DFT results

HSE06 + spin-orbit coupling gives valence-band holes in Sc2S3 (Fddd, No. 70) a maximum PF/τ at 300 K of 7.7 ×10¹⁰ W/(m K² s), a maximum PF/τ at 600 K of 22 ×10¹⁰ W/(m K² s) and a maximum PF/τ at 900 K of 36 ×10¹⁰ W/(m K² s).
HSE06 + spin-orbit coupling predicts that valence-band holes in Ba2TiSnO6 (Fm-3m, No. 225) has a maximum PF/τ at 300 K of 35 ×10¹⁰ W/(m K² s), a maximum PF/τ at 600 K of 64 ×10¹⁰ W/(m K² s) and a maximum PF/τ at 900 K of 84 ×10¹⁰ W/(m K² s).
HSE06 + spin-orbit coupling predicts that valence-band holes in BaScS2F (P4/mmm, No. 123) has a maximum PF/τ at 300 K with a Seebeck coefficient of at least 100 μV/K in magnitude of 4.6 ×10¹⁰ W/(m K² s) and a maximum PF/τ at 600 K with a Seebeck coefficient of at least 100 μV/K in magnitude of 15 ×10¹⁰ W/(m K² s).
HSE06 + spin-orbit coupling predicts that valence-band holes in half-Heusler FeZrTe has a maximum PF/τ at 300 K of 31 ×10¹⁰ W/(m K² s), a maximum PF/τ at 600 K of 81 ×10¹⁰ W/(m K² s) and a maximum PF/τ at 900 K of 120 ×10¹⁰ W/(m K² s).
r2SCAN + spin-orbit coupling gives electrons in the conduction band of InSb2S4F (C2/m, No. 12) a maximum PF/τ at 300 K of 4.4 ×10¹⁰ W/(m K² s), a maximum PF/τ at 600 K of 11 ×10¹⁰ W/(m K² s) and a maximum PF/τ at 900 K of 18 ×10¹⁰ W/(m K² s).
r2SCAN + spin-orbit coupling gives electrons in CdGaSbS (R3m) (remark: The undoped crystal's own electrons and holes change the coefficient by 10 μV/K or more up to 10¹⁸ per cm³ at 600 K and up to 10¹⁸ at 900 K, and the second set's often at heavier doping and lower temperature too. Those values hang on the gap, and on giving electrons and holes the same relaxation time. r2SCAN usually makes a gap too narrow. HSE06 gives these bands a gap of 0.68 eV) a maximum PF/τ at 300 K of 1.3 ×10¹⁰ W/(m K² s), a maximum PF/τ at 600 K of 3.9 ×10¹⁰ W/(m K² s) and a maximum PF/τ at 900 K of 8.2 ×10¹⁰ W/(m K² s).
r2SCAN + spin-orbit coupling gives valence-band holes in Ca3Al3SbSi2O14 (P321, No. 150) (remark: The holes are so heavy that they may hop rather than move in bands, which the calculation assumes) a maximum PF/τ at 300 K of 9.2 ×10¹⁰ W/(m K² s), a maximum PF/τ at 600 K of 13 ×10¹⁰ W/(m K² s) and a maximum PF/τ at 900 K of 13 ×10¹⁰ W/(m K² s).
r2SCAN + spin-orbit coupling gives valence-band holes in NaCl-type HoAs (remark: The undoped crystal's own electrons and holes change the coefficient by 10 μV/K or more up to 10²⁰ per cm³ at 300 K, up to 10²¹ at 600 K and up to 10²¹ at 900 K, and the second set's often at heavier doping and lower temperature too. Those values, of which some even have their sign reversed, hang on the overlap, and on giving electrons and holes the same relaxation time. r2SCAN can close a real gap. In the DFT code and without spin-orbit coupling, HSE06 gives these bands no gap) a maximum PF/τ at 300 K of 0.92 ×10¹⁰ W/(m K² s), a maximum PF/τ at 600 K of 3.4 ×10¹⁰ W/(m K² s) and a maximum PF/τ at 900 K of 6.8 ×10¹⁰ W/(m K² s).
r2SCAN + spin-orbit coupling gives valence-band holes in wolframite-type InVO4 a maximum PF/τ at 300 K of 15 ×10¹⁰ W/(m K² s), a maximum PF/τ at 600 K of 30 ×10¹⁰ W/(m K² s) and a maximum PF/τ at 900 K of 38 ×10¹⁰ W/(m K² s).
r2SCAN + spin-orbit coupling predicts that holes in Ag2HgGeTe3Se (Cm) (remark: The undoped crystal's own electrons and holes change the coefficient by 10 μV/K or more up to 10¹⁸ per cm³ at 300 K, up to 10¹⁹ at 600 K and up to 10²⁰ at 900 K, and the second set's often at heavier doping and lower temperature too. Those values, of which some even have their sign reversed, hang on the gap, and on giving electrons and holes the same relaxation time. r2SCAN usually makes a gap too narrow. HSE06 gives these bands a gap of 0.38 eV) has a maximum PF/τ at 300 K of 7.5 ×10¹⁰ W/(m K² s), a maximum PF/τ at 600 K of 25 ×10¹⁰ W/(m K² s) and a maximum PF/τ at 900 K of 42 ×10¹⁰ W/(m K² s).
HSE06 + spin-orbit coupling predicts that electrons in In2SiF6 (Fmmm) has a maximum PF/τ at 300 K of 5.7 ×10¹⁰ W/(m K² s), a maximum PF/τ at 600 K of 17 ×10¹⁰ W/(m K² s) and a maximum PF/τ at 900 K of 34 ×10¹⁰ W/(m K² s).
HSE06 + spin-orbit coupling predicts that electrons in the conduction band of SrLaAl3O7 (Cmm2, No. 35) has a maximum PF/τ at 300 K of 2.8 ×10¹⁰ W/(m K² s), a maximum PF/τ at 600 K of 8.7 ×10¹⁰ W/(m K² s) and a maximum PF/τ at 900 K of 16 ×10¹⁰ W/(m K² s).
r2SCAN + spin-orbit coupling predicts that electrons in the conduction band of CaGaGe (P63/mmc, No. 194) (remark: The undoped crystal's own electrons and holes change the coefficient by 10 μV/K or more up to 10²¹ per cm³ at 300 K, up to 10²¹ at 600 K and up to 10²¹ at 900 K, and the second set's often at heavier doping and lower temperature too. Those values hang on the overlap, and on giving electrons and holes the same relaxation time. r2SCAN can close a real gap. HSE06 gives these bands no gap) has a maximum PF/τ at 600 K of 13 ×10¹⁰ W/(m K² s) and a maximum PF/τ at 900 K of 23 ×10¹⁰ W/(m K² s).
r2SCAN + spin-orbit coupling gives holes in BaSn2F6 (C2/c) a maximum PF/τ at 300 K of 10 ×10¹⁰ W/(m K² s), a maximum PF/τ at 600 K of 14 ×10¹⁰ W/(m K² s) and a maximum PF/τ at 900 K of 17 ×10¹⁰ W/(m K² s).
HSE06 + spin-orbit coupling predicts that electrons in the conduction band of monoclinic Y2MoO6 (remark: The electrons are so heavy that they may hop rather than move in bands, which the calculation assumes) has a maximum PF/τ at 300 K of 5.2 ×10¹⁰ W/(m K² s) and a maximum PF/τ at 600 K of 6.0 ×10¹⁰ W/(m K² s).
r2SCAN + spin-orbit coupling predicts that electrons in the conduction band of SrCa(O2)2 (C2/m, No. 12) has a maximum PF/τ at 300 K of 27 ×10¹⁰ W/(m K² s), a maximum PF/τ at 600 K of 55 ×10¹⁰ W/(m K² s) and a maximum PF/τ at 900 K of 81 ×10¹⁰ W/(m K² s).